Simulation summary

We ran DFT-PBE on potassium hexahydridosilicate (K2SiH6) in No. 164 and found that its net moment is 0.00 μB per atom.
When B6 C3 Sc1 U2 in No. 191 is calculated with DFT-r2SCAN, the density is 8.16 g/cm³, the energy above competing phases is -38 meV/atom, the cohesive energy is 6.84 eV/atom and the states at Fermi level is 0.42 per eV per atom.